Computed values

r2SCAN+U predicts that MnO₂₄P₆Ti₃ (R3) has a bulk over shear modulus of 1.21, a longitudinal sound speed of 6.07 km/s, a transverse sound speed of 3.81 km/s, a mean sound speed of 4.19 km/s, a Debye temperature of 530 K and a minimum lattice thermal conductivity of 1.4 W/(m K).
r2SCAN gives CaInSn (P6₃/mmc) a resistivity times mean free path along worst axis of 105 ×10⁻¹⁶ Ω m².
r2SCAN predicts that F₇SrTa (P2₁/m) has a rms displacement at 298 K (F, a) of 0.123 Å, a rms displacement at 298 K (F, b) of 0.134 Å and a rms displacement at 298 K (F, c) of 0.125 Å.
MACE-MPA-0+D3(BJ) (machine-learned potential) predicts that AgCu₃Hg₂Se₄Si₂Te₄ (C2) has a formation energy of -0.12 eV/atom.
r2SCAN + spin-orbit coupling predicts that conduction-band electrons in ordered Hg₀.₇₅Cd₀.₂₅S (I-42m) (remark: The undoped crystal's own electrons and holes change the coefficient by 10 μV/K or more up to 10¹⁸ per cm³ at 600 K and up to 10¹⁹ at 900 K, and the second set's often at heavier doping and lower temperature too. Those values hang on the gap, and on giving electrons and holes the same relaxation time. r2SCAN usually makes a gap too narrow. HSE06 gives these bands a gap of 0.82 eV) has a highest power factor over relaxation time (with a coefficient of at least 100 microvolt per K, 600 K) of 2.1 ×10¹⁰ W/(m K² s) and a highest power factor over relaxation time (with a coefficient of at least 100 microvolt per K, 900 K) of 4.2 ×10¹⁰ W/(m K² s).
r2SCAN with HSE06 band edges gives a vacancy on the Al sublattice in AlCuS₄Zn₂ (I-42m) a transition level above valence band (-2/-3) of 2.07 eV and a transition level below conduction band (-2/-3) of 1.02 eV.
r2SCAN gives Al₃NiTi₂ (P6₃/mmc) an elastic constant (C11) of 262 GPa, an elastic constant (C12) of 56.7 GPa, an elastic constant (C13) of 71.7 GPa, an elastic constant (C33) of 275 GPa and an elastic constant (C44) of 103 GPa.
r2SCAN gives Sc2SiO5 (I41/amd) (at 600 K) a lattice thermal conductivity of 5.0 W/(m K), an isotopically pure lattice thermal conductivity of 5.0 W/(m K), a lattice thermal conductivity in 100 nm grains of 4.4 W/(m K), a lattice thermal diffusivity of 1.7 mm²/s, an isochoric heat capacity of 2.99 MJ/(m³ K) and a heat capacity weighted anharmonic linewidth percent of frequency of 4.6.